First-principles data

tetragonal NbMo₂ (P4/mmm, tetragonal) / r²SCAN / unit cell volume 97.96 Å³ / number of formula units Z 2 / volume per atom 16.33 Å³
monoclinic tin selenide (SnSe) (P2₁/m, monoclinic) / rev-vdW-DF2 / cell volume (Z = 2) 106.9 Å³